chalcopyrite silver thioaluminate was studied in r2SCAN+D4, where its crystal density equals 3.94 g cm⁻³ and its energy above the convex hull of competing phases equals -67 meV atom⁻¹. When it is measured, the density is 3.94 g/cm³ (chalcopyrite).